Computed values

When K<sub>4</sub>Ru<sub>2</sub>H<sub>7</sub>P<sub>4</sub>O<sub>18</sub> [P2<sub>1</sub>/c, monoclinic] is calculated with DFT (r2SCAN), the unit cell volume (70 atoms) is 868.0 Å³ and the volume per atom is 12.40 Å³.

When InGaAsSb [P3m1] is calculated with PET-OMAD-S (machine-learned potential), the unit cell volume is 227.5 Å³ and the number of formula units Z is 2.

When C4H6N2Se3 [P21/c] is calculated with rVV10, the unit cell volume is 1599 Å³ and the number of formula units Z is 8.

We ran DFT (r2SCAN) on NaLaOsH6 [F-43m] and found that its unit cell volume (Z = 4) is 393.1 Å³.

We ran DFT (LDA) on BaCaBO3F [P-6] and found that its unit cell volume (Z = 1) is 97.86 Å³.

We ran r²SCAN+rVV10 on Tl<sub>3</sub>MnSb<sub>2</sub>Te<sub>6</sub> [C2/m, monoclinic] and found that its unit cell volume is 753.6 Å³ and its number of atoms in the cell is 24.

We ran r²SCAN+D4 on NbSe<sub>3</sub> (niobium triselenide) [P2<sub>1</sub>/m, monoclinic] and found that its unit cell volume is 527.0 Å³, its number of atoms in the cell is 24 and its volume per atom is 21.96 Å³.

We ran DFT (LDA) on Au3ZnAl2 [P4/mmm] and found that its unit cell volume (Z = 1) is 92.53 Å³.

When AgGa<sub>4</sub> [Imma, orthorhombic] is calculated with DFT (r2SCAN), the unit cell volume is 353.2 Å³ and the number of atoms in the cell is 20.

When PbSn2ZnTe4 [P2/m] is calculated with DFT (PBEsol), the unit cell volume is 236.2 Å³, the number of atoms in the cell is 8 and the volume per atom is 29.52 Å³.

When CsBiRe<sub>2</sub>O<sub>8</sub> [P-3m1, trigonal] is calculated with PET-MAD-S 1.6 (machine-learned potential), the unit cell volume (Z = 1) is 270.7 Å³.

We ran DFT (LDA) on Mg<sub>2</sub>InN [P6<sub>3</sub>/mmc, hexagonal] and found that its unit cell volume (Z = 2) is 132.6 Å³ and its volume per atom is 16.58 Å³.

When HfSi<sub>3</sub>O<sub>8</sub> [C2/m, monoclinic] is calculated with DFT (r2SCAN), the unit cell volume is 213.0 Å³ and the number of atoms in the cell is 24.

When Zr<sub>3</sub>MoN<sub>5</sub> [P-1, triclinic] is calculated with DFT (r2SCAN), the unit cell volume is 419.8 Å³ and the number of atoms in the cell is 36.

We ran PET-OMat-S (machine-learned potential) on Cs2AgGaCl6 [P4/mmm] and found that its unit cell volume (10 atoms) is 292.7 Å³.

We ran hybrid DFT (HSE06) on Sr<sub>2</sub>AlO<sub>2</sub>N [Pnma, orthorhombic] and found that its unit cell volume (24 atoms) is 363.8 Å³.

When RbTiO(PO4) [Pna21] is calculated with revPBE+D3, the unit cell volume is 905.0 Å³, the number of formula units Z is 8 and the volume per atom is 14.14 Å³.

When Ti4In3 [P6/mmm] is calculated with SevenNet-0 (machine-learned potential), the unit cell volume is 136.7 Å³ and the number of atoms in the cell is 7.

We ran LAK on NaMgSb [P4/nmm, tetragonal] and found that its unit cell volume is 166.7 Å³ and its number of formula units Z is 2.

We ran DFT (r2SCAN) on Ca2MgNBi [P4/mmm] and found that its unit cell volume is 106.5 Å³, its number of formula units Z is 1 and its volume per atom is 21.29 Å³.

When cubic CaZrF6 [Fm-3m] is calculated with DFT (r2SCAN), the unit cell volume is 621.4 Å³ and the number of atoms in the cell is 32.

We ran DFT (r2SCAN) on K<sub>4</sub>LiNb<sub>3</sub>O<sub>10</sub> [P6<sub>3</sub>mc, hexagonal] and found that its unit cell volume (36 atoms) is 580.0 Å³.

We ran vdW-DF3-opt1 on Mo3Pt5 [P4/mmm] and found that its unit cell volume is 120.7 Å³ and its number of atoms in the cell is 8.

We ran DFT (PBEsol) on BaRhZn<sub>2</sub> [R-3m, rhombohedral] and found that its unit cell volume (hexagonal axes) is 272.7 Å³ and its number of formula units Z is 3.